According to PBEsol, cubic SrFeO$_{3}$ has a unit cell volume (Z = 1) of 54.46 Å³ and a volume per atom of 10.89 Å³.
At the r2SCAN level, Fe2BeSi (I4/mmm) shows a unit cell volume of 79.12 Å³, a number of atoms in the cell of 8 and a volume per atom of 9.890 Å³.
At the LDA level, TaAu$_{2}$Cu (P4mm, tetragonal) shows a unit cell volume of 61.44 Å³, a number of formula units Z of 1 and a volume per atom of 15.36 Å³.
According to GAM, CsCdCl$_{2}$Br (P4/mmm, tetragonal) has a unit cell volume (5 atoms) of 164.9 Å³.
At the r2SCAN-L level, D019 MoIr$_{3}$ shows a unit cell volume (Z = 2) of 117.4 Å³.
According to PET-MAD-S 1.6 (machine-learned potential), MgTiTa (P4/nmm) (remark: doubtful: it relaxed to a cell whose proportions differ from the given one's by over 8%) has a unit cell volume of 115.5 Å³ and a number of formula units Z of 2.
At the PBE level, cubic CsPbBr$_{3}$ (Pm-3m, cubic) shows a unit cell volume (5 atoms) of 216.6 Å³.
According to r2SCAN, Ga$_{3}$SiCN$_{3}$ (Pm, monoclinic) has a unit cell volume of 88.23 Å³ and a number of atoms in the cell of 8.
According to r2SCAN, ZnGa2GeN4 (I-42m) has a unit cell volume of 182.3 Å³ and a number of atoms in the cell of 16.
At the PBEsol level, ordered Sn$_{0.2}$Si$_{0.8}$ (C2/m, monoclinic) shows a unit cell volume (20 atoms) of 450.2 Å³.
At the PBEsol level, NaSr$_{2}$O$_{6}$I (Fm-3m, cubic) shows a unit cell volume of 530.9 Å³, a number of formula units Z of 4 and a volume per atom of 13.27 Å³.
At the r2SCAN level, ScFeRh$_{2}$ (Fm-3m, cubic) shows a unit cell volume of 237.6 Å³ and a number of formula units Z of 4.
According to PET-OMat-S (machine-learned potential), GaRu3C (Pm-3m) has a unit cell volume of 64.91 Å³ and a number of atoms in the cell of 5.
At the r2SCAN level, CdTlAs$_{3}$O$_{6}$ (R3, rhombohedral) shows a unit cell volume (hexagonal axes, Z = 3) of 649.6 Å³.
According to PET-MAD-S 1.6 (machine-learned potential), MgY3Ir2RhZn2 (Amm2) has a unit cell volume of 347.8 Å³ and a number of formula units Z of 2.
At the r2SCAN level, TbNi₂B₅C (Imm2) shows a unit cell volume of 160.4 Å³, a number of atoms in the cell of 18 and a volume per atom of 8.910 Å³.